Simulation summary

[PET-MAD-S 1.6+D3(BJ) (machine-learned potential)] rhombohedral Bi₃SbTe₆ [R3m, rhombohedral]: unit cell volume (hexagonal axes) = 1034 Å³, number of atoms in the cell = 30
[SevenNet-0 (machine-learned potential)] monoclinic As₂Ga₃P [Cc, monoclinic]: unit cell volume (Z = 4) = 544.4 Å³